Calculated properties

YAgTeSe (P21) was studied in r2SCAN, where its index of refraction (polarization at polar angle 88° from z, azimuth 180° from x) equals 2.912, its index of refraction (polarization at polar angle 2° from z, azimuth 0° from x) equals 3.023 and its n (E ∥ b) equals 3.051.